Simulation summary

## α-LiErO₂
DFT (r2SCAN) results
avg. Bader charge (Li): 0.91 e
avg. Bader charge (Er): 2.13 e
avg. Bader charge (O): -1.52 e

## BiMnSbO6 in P-31c
r2SCAN+U results
percent a-axis strain at 1% volumetric strain: 0.22
percent expansion of the c axis for 1% volume expansion: 0.57

## samarium rhenium oxide (Sm₃ReO₇) in Amm2, No. 38
DFT (r2SCAN) results
remark: 4f levels left out; 4f moments left out
∂E_g/∂p: -3.1 meV/GPa
computed band-gap deformation potential dE_g/d ln V: 0.38 eV
computed slope of the minimum direct gap vs. ln(V/V_0): 0.74 eV
logarithmic volume derivative of the magnetic moment: 0.31
bulk modulus B: 121 GPa

## ordered TiFeCoIn₀.₅Al₀.₅ in P4̄m2, No. 115
DFT (r2SCAN) results
L*: 75
CIELAB a* (+ red, − green): -1
color parameter b*: -5
CIELAB chroma C*: 5